Simulation summary

Formula; Space group; Method; RI at 589 nm (close to the ab-plane normal); n (λ = 589 nm, E at 8° to a); nb(589 nm)
Li2ScInS4; P2/m; r²SCAN shifted to the HSE06 gap; 2.53; 2.70; 2.71